DFT results

CrCs$_3$F$_{12}$Ti$_2$ (Amm2, #38)
functional: HSEsol
remark: another spin order may be lower
magnetic moment: 5.00 μB/formula unit